{"compound": "LiMoO2", "space_group": "C2/m", "method": "r2SCAN+U", "lowest optical vibration at Γ in either order [cm⁻¹]": 118, "spin-phonon shift at Γ [cm⁻¹]": 34}